{"formula": "hafnium zirconium titanium oxide HfZrTi6O16", "sg": "Pmmm", "xc": "LDA+U", "unit cell volume [Å³]": 258.9, "number of atoms in the cell": 24}
{"formula": "Cu7Si", "sg": "Fm-3m", "xc": "r²SCAN", "unit cell volume [Å³]": 368.0, "number of atoms in the cell": 32, "volume per atom [Å³]": 11.50}
{"formula": "Mg2SnSiN4", "sg": "I-42m", "xc": "r2SCAN+D3(BJ)", "cell volume V [Å³]": 190.9, "number of formula units Z": 2}
{"formula": "stannite Cu2ZnGeTe4", "xc": "r²SCAN", "conventional cell volume [Å³]": 435.2, "number of formula units Z": 2}
{"formula": "sodium tungsten nitride Na3W7N12", "sg": "P-31m", "xc": "r²SCAN", "unit cell volume [Å³]": 239.4, "number of formula units Z": 1}
{"formula": "CaCu2In2 intermetallic", "sg": "C2/m", "xc": "r²SCAN", "unit cell volume (Z = 2) [Å³]": 211.4}
{"formula": "Ba2AgPaS5", "sg": "Cmc21", "xc": "r2SCAN+rVV10", "unit-cell volume [Å³]": 949.7, "number of formula units Z": 4}
{"formula": "ThPt2 intermetallic", "sg": "I4/mmm", "xc": "r²SCAN", "conventional cell volume [Å³]": 253.0, "number of atoms in the cell": 12, "volume per atom [Å³]": 21.08}
{"formula": "lutetium ruthenium boride LuRu2B2", "sg": "I4/mmm", "xc": "HSE", "cell volume V [Å³]": 142.5, "number of formula units Z": 2}
{"formula": "lutetium rhodium boride Lu2Rh5B4", "sg": "Fmmm", "xc": "HSEsol+SOC", "unit cell volume (44 atoms) [Å³]": 564.6, "volume per atom [Å³]": 12.83}
{"formula": "CrPd8 intermetallic", "sg": "I4/mmm", "xc": "MACE-MPA-0 (machine-learned potential)", "remark": "not the ground state", "cell volume V (Z = 2) [Å³]": 274.6}
{"formula": "PbSO4", "sg": "I41/a", "xc": "GGA-PBEsol", "volume of the conventional unit cell (Z = 4) [Å³]": 315.1}